First-principles data

Q: What does r2SCAN give for the Ta-Nb compound Ta2Nb (No. 164)?
A: The mean net atomic charge of Ta from Bader analysis is -0.06 e and the mean net atomic charge of Nb from Bader analysis is 0.12 e.